Calculated properties

Q: What does EAM (force field) give for Cu4Al in C2/m, monoclinic?
A: The volume of the unit cell is 128.9 Å³ and the number of atoms in the cell is 10.

Task: estimate the DFT-r2SCAN result for Ta3V2Ge3 in P63/mcm, hexagonal.
Answer: volume of the conventional unit cell (Z = 2) 244.5 Å³

Task: estimate the r2SCAN+rVV10 result for Sr4BN3F2 in R-3m.
Answer: unit cell volume (hexagonal axes) 535.2 Å³, number of atoms in the cell 30 and volume per atom 17.84 Å³

Task: estimate the DFT-PBEsol result for MnCo3Ga2 in P-3m1, trigonal.
Answer: unit-cell volume (12 atoms) 137.3 Å³ and volume per atom 11.44 Å³

Q: What does TPSS give for zinc-blende PbTe in F-43m?
A: The cell volume V (Z = 4) is 395.9 Å³.

Q: What does DFT-r2SCAN give for Co2WAl3 in P-4m2?
A: The unit cell volume is 89.71 Å³ and the number of atoms in the cell is 6.

Q: What does HSE06+D3(BJ) give for C4Cl6 in C2/m?
A: The volume of the unit cell is 507.2 Å³ and the number of formula units Z is 2.

Q: What does DFT-r2SCAN give for CsRbTcO4 in P21/m, monoclinic?
A: The cell volume V (Z = 2) is 297.2 Å³.

Task: estimate the DFT-PBE result for HfTiZr2O8 in P-1, triclinic.
Answer: cell volume 148.0 Å³, number of atoms in the cell 12 and volume per atom 12.33 Å³

Q: What does DFT-r2SCAN give for KLaMo2O6 in Fm-3m, cubic?
A: The cell volume V is 501.2 Å³, the number of formula units Z is 4 and the volume per atom is 12.53 Å³.

Task: estimate the DFT-r2SCAN result for Mg2CdZnO4 in P-4m2, tetragonal.
Answer: conventional cell volume (8 atoms) 102.8 Å³ and volume per atom 12.85 Å³

Q: What does DFT-PBEsol give for PtPd3Si4 in R3, rhombohedral?
A: The unit cell volume (hexagonal axes, Z = 3) is 340.4 Å³.

Q: What does DFT-r2SCAN give for InPO4 in I-4, tetragonal?
A: The unit cell volume is 207.8 Å³ and the number of formula units Z is 2.

Q: What does MACE-MPA-0 (machine-learned potential) give for HCdOCl in P63mc?
A: The unit-cell volume (8 atoms) is 128.6 Å³ and the volume per atom is 16.07 Å³.

Q: What does DFT-r2SCAN give for HfMn2Si2 in I4/mmm, tetragonal?
A: The unit cell volume is 142.3 Å³ and the number of atoms in the cell is 10.

Q: What does DFT-r2SCAN give for TlCrO3 in R3c, rhombohedral?
A: The unit cell volume (hexagonal axes) is 335.1 Å³, the number of formula units Z is 6 and the volume per atom is 11.17 Å³.